Calculated properties

trigonal BiCdF6 (bismuth cadmium fluoride) (P-31c, #163)
functional: r2SCAN
cell volume per atom: 16.5 A^3/atom

cubic LiAlC (lithium aluminum carbide) (F-43m, #216)
functional: PBEsol
static dielectric constant κ: 12.5

tetragonal PdTl6 intermetallic (P4/mmm, #123)
functional: HSE06
formation energy per atom: -0.07 eV atom⁻¹

BaS4O13 (C2/c)
functional: r2SCAN
Frohlich constant for electrons: 4.49
electron polaron binding energy: 207 meV
electron-polaron mass m_pol: 2.6 mₑ
Fröhlich electron-phonon coupling parameter for holes: 22.1
mean polar LO phonon energy: 44 meV

MnCoGe (P3m1)
functional: r2SCAN
bulk modulus K: 131 GPa

Ba2Mg3Zn (R-3m)
functional: r2SCAN
remark: metallic, and in good metals electrons carry most of the heat
bulk/shear modulus ratio: 2.18
vl: 3.29 km/s
transverse sound velocity: 1.76 km/s
average acoustic velocity: 1.96 km/s
Debye temperature TD: 185 K
amorphous limit of the lattice thermal conductivity: 0.38 W/(m K)

orthorhombic Ca3Cu4Sn4 intermetallic (Immm, #71)
functional: r2SCAN
mean Bader effective charge QB of Ca: 1.37 e
mean Bader effective charge QB of Cu: -0.34 e
mean Bader effective charge QB of Sn: -0.69 e

tetragonal MgZn2F6 (magnesium zinc fluoride) (P42/mnm, #136), at 300 kelvin
functional: r2SCAN
phonon thermal conductivity along the a axis: 7.0 W/(m K)
lattice thermal conductivity along the b axis: 7.0 W/(m K)
LTC along the c-axis: 8.2 W/(m K)

vertical In2Se3-tet/HfS2 heterostructure of monolayers
functional: r²SCAN+rVV10
adhesion energy: 12.96 meV/Å^2
vertical distance between the layers: 3.375 angstrom
interfacial dipole shift: -0.102 eV

triclinic CsGeNbS5 (P-1, #2)
functional: r²SCAN+rVV10
energy above the ground-state hull: 10 meV/atom
cohesive energy: 4.37 eV atom⁻¹
D_calc: 3.65 g/cm³

C6Br8O4 (P-1), at 3 GPa
functional: HSE06+D3
calculated minimum vertical band gap: 3.087 eV

orthorhombic AlGa2Ir2CoZr3 (Amm2, #38)
functional: r2SCAN
N(EF) including spin-orbit coupling: 0.46 per eV per atom

rhombohedral Ba3BiB3O9 (R-3, #148)
functional: HSE06
calculated band gap Eg: 4.63 eV

cubic Cs2TlIrBr6 (cesium thallium iridium bromide) (Fm-3m, #225)
functional: r²SCAN+rVV10
band center ε_5d − E_VBM of occupied Ir states: -1.87 eV
electron occupation of the 4p subshell per bromine atom: 5.4
band center ε_4p − E_VBM of occupied Br states: -2.38 eV

cubic Cu3CrS4 (copper chromium sulfide) (P-43m, #215), at 600 kelvin
functional: r2SCAN
remark: metallic, and in good metals electrons carry most of the heat; the lattice part leaves out scattering by electrons, so may be too high
phonon thermal conductivity (κph): 3.7 W/(m K)
lattice thermal conductivity κ_pure of isotopically pure material: 3.7 W/(m K)
lattice thermal conductivity κL for 100 nm grains: 2.0 W/(m K)
lattice thermal diffusivity αL: 1.8 mm²/s
CV: 2.06 MJ/(m³ K)
heat-capacity-weighted anharmonic phonon linewidth as a percentage of frequency: 4.2

tetragonal YBiV2O8 (yttrium bismuth vanadium oxide) (I-4m2, #119), holes
functional: r²SCAN+SOC
thermopower at room temperature for a doping level of 1e+18 cm⁻³: 593 uV/K
thermopower at room temperature for a doping level of 1e+19 cm⁻³: 396 uV/K
thermopower at room temperature for a doping level of 1e+20 cm⁻³: 208 uV/K
thermopower at room temperature for a doping level of 1e+21 cm⁻³: 66 uV/K